Simulation summary

Compound & Symmetry & Method & Cell volume V [Å³] & Number of atoms in the cell \\
\hline
manganese(II) selenite & Pnma & r²SCAN+U & 248.4 & 20 \\